DFT results

[r2SCAN meta-GGA] C2ClCsN2Ni [I4/mmm, no. 139]: vibrational free energy (50 K) = 79 meV/atom, vibrational free energy (100 K) = 74 meV/atom, vibrational free energy (200 K) = 57 meV/atom, vibrational free energy (298 K) = 32 meV/atom, vibrational free energy (600 K) = -82 meV/atom, vibrational free energy (1000 K) = -286 meV/atom
[r²SCAN+U] MgMnF6 [R-3]: vibrational free energy (50 K) = 63 meV/atom, vibrational free energy (100 K) = 62 meV/atom, vibrational free energy (200 K) = 52 meV/atom, vibrational free energy (298 K) = 36 meV/atom, vibrational free energy (600 K) = -53 meV/atom, vibrational free energy (1000 K) = -225 meV/atom
[r²SCAN+rVV10] GeSb2Te4 [R3m, no. 160]: vibrational free energy (50 K) = 16 meV/atom, vibrational free energy (100 K) = 8 meV/atom, vibrational free energy (200 K) = -24 meV/atom, vibrational free energy (298 K) = -67 meV/atom, vibrational free energy (600 K) = -245 meV/atom, vibrational free energy (1000 K) = -541 meV/atom
[r2SCAN meta-GGA] Ag2CdGeS4 [Pmn21]: vibrational free energy (50 K) = 32 meV/atom, vibrational free energy (100 K) = 26 meV/atom, vibrational free energy (200 K) = 3 meV/atom, vibrational free energy (298 K) = -30 meV/atom, vibrational free energy (600 K) = -174 meV/atom, vibrational free energy (1000 K) = -424 meV/atom
[r2SCAN meta-GGA] Ca5N6Si2 [C2/c, no. 15]: vibrational free energy (50 K) = 72 meV/atom, vibrational free energy (100 K) = 71 meV/atom, vibrational free energy (200 K) = 63 meV/atom, vibrational free energy (298 K) = 47 meV/atom, vibrational free energy (600 K) = -34 meV/atom, vibrational free energy (1000 K) = -197 meV/atom
[r²SCAN+U] MnZrF6 (manganese zirconium fluoride) [R-3, no. 148]: vibrational free energy (50 K) = 47 meV/atom, vibrational free energy (100 K) = 44 meV/atom, vibrational free energy (200 K) = 28 meV/atom, vibrational free energy (298 K) = 4 meV/atom, vibrational free energy (600 K) = -111 meV/atom, vibrational free energy (1000 K) = -321 meV/atom
[r2SCAN meta-GGA] AlC3Nb4 MAX phase: vibrational free energy (50 K) = 67 meV/atom, vibrational free energy (100 K) = 66 meV/atom, vibrational free energy (200 K) = 57 meV/atom, vibrational free energy (298 K) = 42 meV/atom, vibrational free energy (600 K) = -42 meV/atom, vibrational free energy (1000 K) = -209 meV/atom
[r2SCAN meta-GGA] Al5As3S3 [Pmm2, no. 25]: vibrational free energy (50 K) = 48 meV/atom, vibrational free energy (100 K) = 45 meV/atom, vibrational free energy (200 K) = 32 meV/atom, vibrational free energy (298 K) = 10 meV/atom, vibrational free energy (600 K) = -97 meV/atom, vibrational free energy (1000 K) = -298 meV/atom
[r2SCAN meta-GGA] Ba3Rh2HfO9 (barium rhodium hafnium oxide) [P-3m1, no. 164]: vibrational free energy (50 K) = 52 meV/atom, vibrational free energy (100 K) = 50 meV/atom, vibrational free energy (200 K) = 38 meV/atom, vibrational free energy (298 K) = 18 meV/atom, vibrational free energy (600 K) = -85 meV/atom, vibrational free energy (1000 K) = -278 meV/atom
[r2SCAN meta-GGA] Li3AlN2 [Ia-3]: vibrational free energy (50 K) = 89 meV/atom, vibrational free energy (100 K) = 88 meV/atom, vibrational free energy (200 K) = 85 meV/atom, vibrational free energy (298 K) = 77 meV/atom, vibrational free energy (600 K) = 20 meV/atom, vibrational free energy (1000 K) = -108 meV/atom
[r²SCAN+U+rVV10] BrCrO3Sr2 [P4/nmm, no. 129]: vibrational free energy (50 K) = 50 meV/atom, vibrational free energy (100 K) = 47 meV/atom, vibrational free energy (200 K) = 34 meV/atom, vibrational free energy (298 K) = 11 meV/atom, vibrational free energy (600 K) = -96 meV/atom, vibrational free energy (1000 K) = -297 meV/atom
[r²SCAN+U] NiU2O6 (nickel uranium oxide) [P321, no. 150]: vibrational free energy (50 K) = 56 meV/atom, vibrational free energy (100 K) = 55 meV/atom, vibrational free energy (200 K) = 44 meV/atom, vibrational free energy (298 K) = 25 meV/atom, vibrational free energy (600 K) = -70 meV/atom, vibrational free energy (1000 K) = -254 meV/atom
[r2SCAN meta-GGA] Nb3Sb2Te5 [I-43m]: vibrational free energy (50 K) = 28 meV/atom, vibrational free energy (100 K) = 24 meV/atom, vibrational free energy (200 K) = 4 meV/atom, vibrational free energy (298 K) = -27 meV/atom, vibrational free energy (600 K) = -165 meV/atom, vibrational free energy (1000 K) = -408 meV/atom
[r²SCAN+rVV10] Ca3Sn2S7 (calcium tin sulfide) [P6_3, no. 173]: vibrational free energy (50 K) = 37 meV/atom, vibrational free energy (100 K) = 33 meV/atom, vibrational free energy (200 K) = 16 meV/atom, vibrational free energy (298 K) = -10 meV/atom, vibrational free energy (600 K) = -135 meV/atom, vibrational free energy (1000 K) = -359 meV/atom
[r²SCAN+rVV10] RbKNa2S2 [P4mm]: vibrational free energy (50 K) = 27 meV/atom, vibrational free energy (100 K) = 22 meV/atom, vibrational free energy (200 K) = 0.0 meV/atom, vibrational free energy (298 K) = -33 meV/atom, vibrational free energy (600 K) = -177 meV/atom, vibrational free energy (1000 K) = -429 meV/atom
[r²SCAN+rVV10] Sr2Mg2Sb3 (strontium magnesium antimonide) [C2/m, no. 12]: vibrational free energy (50 K) = 24 meV/atom, vibrational free energy (100 K) = 18 meV/atom, vibrational free energy (200 K) = -6 meV/atom, vibrational free energy (298 K) = -42 meV/atom, vibrational free energy (600 K) = -195 meV/atom, vibrational free energy (1000 K) = -458 meV/atom